DFT-PBEsol predicts that YCoIn₅ (space group P4/mmm) has a unit cell volume (Z = 1) of 150.1 Å³ and a volume per atom of 21.44 Å³.

r²SCAN+U predicts that CuMn3O4 (space group C2/m) has a unit cell volume (16 atoms) of 200.5 Å³.

DFT-PBEsol predicts that Ru₂Ir (space group P6₃/mmc) has a unit cell volume of 81.54 Å³, a number of atoms in the cell of 6 and a volume per atom of 13.59 Å³.

DFT-r2SCAN gives magnesium metasilicate (MgSiO₃) (space group R32) a conventional cell volume (hexagonal axes, Z = 6) of 258.7 Å³.

r²SCAN+rVV10 predicts that Cs₃Ru₂Cl₉ (space group P6₃/mmc) has a cell volume V of 773.9 Å³ and a number of formula units Z of 2.

DFT-r2SCAN predicts that NiV3S6 (space group P-1) has a unit-cell volume of 166.8 Å³ and a number of atoms in the cell of 10.

DFT (LDA) gives ZrTa₃AlC₅ (space group R3m) a unit cell volume (hexagonal axes) of 326.6 Å³ and a number of formula units Z of 3.

DFT-r2SCAN predicts that BaCu₂O₃ (space group P4₁2₁2) has a volume of the conventional unit cell (Z = 4) of 333.8 Å³.

DFT-PBEsol gives Co4Mn3 (space group R-3m) a unit-cell volume (hexagonal axes, 21 atoms) of 211.2 Å³.

r²SCAN+rVV10 gives CsRb₂Au₃Bi₂ (space group P6₃/mmc) a unit cell volume of 558.2 Å³ and a number of atoms in the cell of 16.

DFT-r2SCAN predicts that TaVO₅ (space group I4mm) has a cell volume V (Z = 2) of 238.0 Å³ and a volume per atom of 17.00 Å³.

r²SCAN+rVV10 gives K₂PdPtBr₆ (space group Fm3̄m) a unit-cell volume of 1106 Å³ and a number of atoms in the cell of 40.